Calculations on La1 Ru2 Si2 in I4/mmm with DFT (r2SCAN) yield a plasma frequency ωp of 4.2 eV, a Fermi velocity vF (rms) of 0.58 ×10⁶ m/s, a total density of states at EF (spin up + spin down) of 0.36 per eV per atom, an electron-phonon coupling strength of 0.25, a λtr of 0.26 and a phonon energy at which the cumulative transport electron-phonon coupling reaches half its total of 15 meV.
Calculations on N5 Sc4 Zr1 in Immm with DFT (r2SCAN) yield a plasma frequency ωp of 4.2 eV, a Fermi velocity vF (rms) of 0.76 ×10⁶ m/s, a logarithmic moment ωln of the Eliashberg function of 46 meV, a ħω̄_2 of 51 meV, a λ⟨ω²⟩ of 750 meV² and a phonon energy ħω where cumulative λ(ω) reaches λ/2 of 54 meV.
With DFT (r2SCAN), we obtain for NdCoAl4 in Pmma a plasma frequency ωp of 2.0 eV, a Fermi velocity vF (rms) of 0.33 ×10⁶ m/s, a logarithmic moment ωln of the Eliashberg function of 19 meV, a ħω̄_2 of 24 meV, a λ⟨ω²⟩ of 140 meV² and a phonon energy ħω where cumulative λ(ω) reaches λ/2 of 23 meV.
With DFT (r2SCAN), we obtain for Er1 Mg1 Sn1 in I4/mmm a plasma frequency ωp of 3.2 eV, a Fermi velocity vF (rms) of 0.54 ×10⁶ m/s, a total density of states at EF (spin up + spin down) of 0.34 per eV per atom, an electron-phonon coupling strength of 0.21, a λtr of 0.22 and a phonon energy at which the cumulative transport electron-phonon coupling reaches half its total of 15 meV.
With DFT (r2SCAN), we obtain for Nb6RuIn in Pm-3 a plasma frequency ωp of 3.5 eV, a Fermi velocity vF (rms) of 0.33 ×10⁶ m/s, a total density of states at EF (spin up + spin down) of 0.76 per eV per atom, an electron-phonon coupling strength of 0.63, a λtr of 0.63 and a phonon energy at which the cumulative transport electron-phonon coupling reaches half its total of 17 meV.
With DFT (r2SCAN), we obtain for α-WP2 a plasma frequency ωp of 2.9 eV, a Fermi velocity vF (rms) of 0.45 ×10⁶ m/s, a total density of states at EF (spin up + spin down) of 0.24 per eV per atom, an electron-phonon coupling strength of 0.37, a λtr of 0.38 and a phonon energy at which the cumulative transport electron-phonon coupling reaches half its total of 25 meV.
Calculations on Au5 Sr1 in P6/mmm with DFT (r2SCAN) yield a plasma frequency ωp of 6.2 eV, a Fermi velocity vF (rms) of 0.97 ×10⁶ m/s, a total density of states at EF (spin up + spin down) of 0.33 per eV per atom, an electron-phonon coupling strength of 0.50, a λtr of 0.50 and a phonon energy at which the cumulative transport electron-phonon coupling reaches half its total of 5.4 meV.
With DFT (r2SCAN), we obtain for Sb3 Zn1 Zr5 in P63/mcm an a-axis plasma energy of 2.4 eV and an ωp (E ∥ c) of 2.7 eV.
Calculations on FeB-type ThSi with PBEsol+SOC yield a plasma frequency ωp of 2.5 eV, a Fermi velocity vF (rms) of 0.28 ×10⁶ m/s, a total density of states at EF (spin up + spin down) of 0.69 per eV per atom, an electron-phonon coupling strength of 0.44, a λtr of 0.43 and a phonon energy at which the cumulative transport electron-phonon coupling reaches half its total of 12 meV.
Calculations on Ca2 Ga1 Pt2 in C2/c with DFT (r2SCAN) yield a plasma frequency ωp of 2.5 eV, a Fermi velocity vF (rms) of 0.38 ×10⁶ m/s, a logarithmic moment ωln of the Eliashberg function of 13 meV, a ħω̄_2 of 16 meV, a λ⟨ω²⟩ of 73 meV² and a phonon energy ħω where cumulative λ(ω) reaches λ/2 of 13 meV.
With PBEsol+SOC, we obtain for Mg1 Pt3 in Pm-3m a plasma frequency ωp of 5.5 eV, a Fermi velocity vF (rms) of 0.40 ×10⁶ m/s, a logarithmic moment ωln of the Eliashberg function of 13 meV, a ħω̄_2 of 15 meV, a λ⟨ω²⟩ of 110 meV² and a phonon energy ħω where cumulative λ(ω) reaches λ/2 of 14 meV.
With PBEsol+SOC, we obtain for Al1 P1 Pt5 in P4/mmm a plasma frequency ωp of 2.8 eV, a Fermi velocity vF (rms) of 0.61 ×10⁶ m/s, a logarithmic moment ωln of the Eliashberg function of 10 meV, a ħω̄_2 of 17 meV, a λ⟨ω²⟩ of 39 meV² and a phonon energy ħω where cumulative λ(ω) reaches λ/2 of 9.6 meV.
With DFT (r2SCAN), we obtain for Sc2Pt in Pnma an a-axis plasma energy of 1.7 eV, a plasma energy ħω_p in the b direction of 2.5 eV and an ωp (E ∥ c) of 2.2 eV.